At the PET-OMAD-S+D3(BJ) (machine-learned potential) level, zinc-blende cadmium(II) selenide (F-43m) shows a unit cell volume of 218.0 Å³ and a number of formula units Z of 4. According to DFT (r2SCAN), Lu$_{7}$Y$_{8}$WO$_{20}$(O$_{2}$)$_{6}$ (P1) has a unit cell volume (48 atoms) of 597.6 Å³. According to EAM (force field), W7Mo (C2/m) has a unit cell volume of 253.9 Å³, a number of atoms in the cell of 16 and a volume per atom of 15.87 Å³. According to r²SCAN+rVV10, TaBr$_{2}$F$_{2}$ (Cmce) has a unit cell volume (20 atoms) of 475.6 Å³. At the r²SCAN+rVV10 level, Li5TlS4 (P-3m1) shows a unit cell volume of 367.6 Å³ and a number of atoms in the cell of 20. At the r²SCAN+rVV10 level, C$_{10}$H$_{17}$NO$_{5}$S (P-1) shows a unit cell volume of 576.0 Å³, a number of formula units Z of 2 and a volume per atom of 8.470 Å³. According to DFT-PBEsol, the Cr-W compound CrW$_{3}$ (Immm) has a unit cell volume of 117.4 Å³ and a number of formula units Z of 2. At the MACE-MPA-0 (machine-learned potential) level, the Sc-Ru-Co compound Sc$_{6}$Ru$_{5}$Co (Immm) shows a unit cell volume (Z = 2) of 393.2 Å³. At the PBE+D3(BJ) level, CdI2-type magnesium diiodide shows a unit cell volume of 100.5 Å³ and a number of formula units Z of 1. According to PBE+D3(BJ), w-boron nitride (P6$_{3}$mc) has a unit cell volume of 23.58 Å³ and a number of formula units Z of 2. According to GFN1-xTB (tight binding), WIr7 (Fm-3m) has a unit cell volume of 488.8 Å³ and a number of formula units Z of 4. At the AM05 level, Sn$_{6}$N$_{6}$TeS$_{2}$ (P-31m) shows a unit cell volume (15 atoms) of 244.7 Å³ and a volume per atom of 16.31 Å³. At the DFT-PBEsol level, Ti$_{2}$CSn (C2/m) shows a unit cell volume (8 atoms) of 117.7 Å³. According to DFT (r2SCAN), calcium boride (CaB$_{6}$) (Pm-3m) has a unit cell volume (7 atoms) of 70.94 Å³ and a volume per atom of 10.13 Å³. According to PET-MAD-S 1.6 (machine-learned potential), the Ti-Ru-Ag-Al compound TiRuAgAl (I-4m2) has a unit cell volume (8 atoms) of 120.7 Å³ and a volume per atom of 15.09 Å³. According to DFT-PBEsol, the Ta-V-Ga compound TaVGa (Imma) has a unit cell volume (12 atoms) of 177.9 Å³. At the PET-MAD-S 1.6 (machine-learned potential) level, the gold lead oxide AuPbO$_{2}$ (P6$_{3}$/mmc) shows a unit cell volume (Z = 2) of 144.6 Å³ and a volume per atom of 18.07 Å³. At the vdW-DF-cx level, germanium(II) telluride (GeTe) (R3m) shows a unit cell volume (hexagonal axes, 12 atoms) of 343.6 Å³. At the DFT (r2SCAN) level, OsSi$_{4}$As$_{4}$ (P1) shows a unit cell volume (9 atoms) of 169.8 Å³ and a volume per atom of 18.87 Å³. According to r²SCAN+rVV10, SbAs$_{2}$Se$_{6}$ (C2/c) has a unit cell volume of 911.5 Å³ and a number of atoms in the cell of 36. According to DFT (r2SCAN), Ag$_{4}$HClBr$_{2}$ (P2/m) has a unit cell volume of 158.4 Å³ and a number of atoms in the cell of 8. According to DFT (r2SCAN), Fe3Ag3Au2 (P4/mmm) has a unit cell volume of 123.3 Å³ and a number of formula units Z of 1. At the hybrid DFT (HSE06) level, vanadium digermanide (VGe$_{2}$) (I4/mmm) shows a unit cell volume (Z = 2) of 85.53 Å³. According to r²SCAN+rVV10, the gallium tin lead selenide Ga$_{2}$SnPbSe$_{2}$ (R3m) (remark: doubtful: the cells may differ in a second way, such as a distortion that only some of them made, so their differences needn't come from the stated change) has a unit cell volume (hexagonal axes) of 468.6 Å³ and a number of atoms in the cell of 18. According to hybrid DFT (HSE06), CaBiS$_{2}$Br (C2/m) has a unit cell volume of 556.8 Å³ and a number of formula units Z of 4. According to vdW-DF-cx, aluminium trifluoride (AlF$_{3}$) (Pm-3m) has a unit cell volume (4 atoms) of 48.03 Å³. According to DFT (r2SCAN), BaCuBS3 (C2/m) has a unit cell volume (Z = 4) of 550.1 Å³. At the PET-OMAD-S (machine-learned potential) level, CdMg$_{3}$S$_{2}$Se$_{2}$ (P3m1) shows a unit cell volume of 198.6 Å³ and a number of formula units Z of 1. At the SevenNet-l3i5 (machine-learned potential) level, In$_{2}$PAs (R3m) shows a unit cell volume (hexagonal axes) of 336.4 Å³, a number of formula units Z of 3 and a volume per atom of 28.03 Å³. According to DFT (r2SCAN), Sc2AuB3 (P-3m1) has a unit cell volume (Z = 2) of 148.3 Å³ and a volume per atom of 12.36 Å³. At the r²SCAN+SOC level, CuAu$_{2}$AsS$_{4}$ (I-42m) shows a unit cell volume (16 atoms) of 330.0 Å³. At the r²SCAN+rVV10 level, wurtzite indium mononitride (P6$_{3}$mc) shows a unit cell volume (4 atoms) of 61.84 Å³ and a volume per atom of 15.46 Å³.